Q: What does GGA-PBEsol give for the Ta-W compound Ta₅W₄ (space group I4/mmm)?
A: The cell volume (18 atoms) is 300.5 Å³ and the volume per atom is 16.69 Å³.

Q: What does LDA give for ordered Sn₀.₈₇₅Si₀.₁₂₅ (space group R3m)?
A: The cell volume (hexagonal axes, 24 atoms) is 747.0 Å³.

Q: What does LDA give for Ga₄NPAs₂ (space group P4̄m2)?
A: The cell volume is 148.6 Å³ and the number of atoms in the cell is 8.

Task: estimate the PET-OMAD-S (machine-learned potential) result for Hg₂AsI (space group R3m).
Answer: cell volume (hexagonal axes, 12 atoms) 398.3 Å³ and volume per atom 33.19 Å³

Q: What does SG4 give for the titanium niobium carbide TiNbC (space group R3̄m)?
A: The cell volume (hexagonal axes) is 240.5 Å³ and the number of formula units Z is 6.

Q: What does r²SCAN give for the copper zirconium fluoride Cu₂ZrF₈ (space group I422)?
A: The cell volume is 281.3 Å³ and the number of formula units Z is 2.

Q: What does r²SCAN give for the In-Sn-Bi compound In₈SnBi₂ (space group Immm)?
A: The cell volume is 631.4 Å³, the number of formula units Z is 2 and the volume per atom is 28.70 Å³.

Task: estimate the r2SCAN+rVV10 result for C6H10N3O11P2Tb (space group C2/c).
Answer: cell volume 1357 Å³, number of formula units Z 4 and volume per atom 10.28 Å³

Task: estimate the GGA-PBEsol result for Ag2InBS4 (space group I-4).
Answer: cell volume (16 atoms) 313.4 Å³ and volume per atom 19.59 Å³

Q: What does r²SCAN give for Nb12Al3Sn (space group Pmmm)?
A: The cell volume is 283.8 Å³ and the number of formula units Z is 1.

Q: What does PBE+U give for Ca2CoGaO5 (space group Ima2)?
A: The cell volume is 446.8 Å³ and the number of formula units Z is 4.

Task: estimate the MACE-MPA-0+D3(BJ) (machine-learned potential) result for Cs4CrS4 (space group I-42m).
Answer: cell volume 653.0 Å³ and number of atoms in the cell 18

Task: estimate the r²SCAN result for Ba₂SrCaNb₄O₁₂ (space group I4/mmm).
Answer: cell volume 534.7 Å³ and number of formula units Z 2

Task: estimate the GGA-PBEsol result for the calcium lead copper fluoride Ca₈PbCu₇F₃₂ (space group Cmmm).
Answer: cell volume (96 atoms) 1240 Å³

Task: estimate the EAM (force field) result for the Ti-Co-Cu compound Ti₂CoCu (space group P4/mmm).
Answer: cell volume (Z = 1) 57.78 Å³

Task: estimate the PET-OMat-S (machine-learned potential) result for the strontium ruthenium silicide SrRu₂Si₂ (space group I4/mmm).
Answer: cell volume 185.2 Å³ and number of formula units Z 2

Q: What does r2SCAN+rVV10 give for the scandium zirconium antimonide ScZrSb (space group I4/mmm)?
A: The cell volume (12 atoms) is 273.7 Å³.

Q: What does r²SCAN give for CaCo3 (space group Cmcm)?
A: The cell volume (16 atoms) is 261.9 Å³.

Q: What does GGA-PBEsol give for Tl₂SnSeTe (space group P2₁/m)?
A: The cell volume is 316.4 Å³, the number of formula units Z is 2 and the volume per atom is 31.64 Å³.

Task: estimate the r²SCAN result for the strontium zirconium fluoride Sr₂ZrF₈ (space group I4̄2m).
Answer: cell volume 342.8 Å³ and number of atoms in the cell 22

Q: What does LDA give for the vanadium tin iodide VSn₂I₆ (space group C2/m)?
A: The cell volume is 647.7 Å³ and the number of atoms in the cell is 18.

Q: What does r2SCAN-L give for the Ta-W-Sn compound Ta₅WSn₂ (space group P4̄m2)?
A: The cell volume is 146.6 Å³, the number of formula units Z is 1 and the volume per atom is 18.33 Å³.

Task: estimate the r²SCAN result for the scandium zirconium niobium nitride Sc₃Zr₂NbN₆ (space group C2/m).
Answer: cell volume 274.3 Å³, number of formula units Z 2 and volume per atom 11.43 Å³

Q: What does r²SCAN give for Pd5InS (space group P4/mmm)?
A: The cell volume is 110.6 Å³, the number of formula units Z is 1 and the volume per atom is 15.80 Å³.